{"formula": "a-Hf0.56Ta0.44O2.22", "xc": "r2SCAN+rVV10", "remark": "a learned potential made the glass; this method failed its lab check; its conductivities tend to be low", "thermal conductivity at 300 K from Allen-Feldman theory [W/m-K]": 0.717, "heat diffusivity at 300 K [mm²/s]": 0.306}
{"formula": "orthorhombic Ba3Al2SnSi", "sg": "Imm2, No. 44", "xc": "r2SCAN meta-GGA", "ε″ (interband, 0.5 eV)": 5.5, "ε″ (interband, 0.75 eV)": 8.2, "ε″ (interband, 1 eV)": 11, "ε″ (interband, 1.25 eV)": 11, "ε″ (interband, 1.5 eV)": 12, "ε″ (interband, 2 eV)": 12}
{"formula": "orthorhombic Mn2CuSnGe", "sg": "Pmma, No. 51", "xc": "r2SCAN meta-GGA", "density of states at the Fermi level [per eV per atom]": 0.40}
{"formula": "RbF", "sg": "Pm-3m", "xc": "r2SCAN meta-GGA", "m*_DOS (electrons) [m_0]": 0.44, "effective density of states in the conduction band at 300 K [cm⁻³]": 7.2e+18, "E_CB2 − E_CB1 [eV]": 1.04, "valence-band hole effective mass [m_0]": 6.7, "density of states effective mass of holes [m_0]": 12, "effective density of states in the valence band at 300 K [cm⁻³]": 1.1e+21}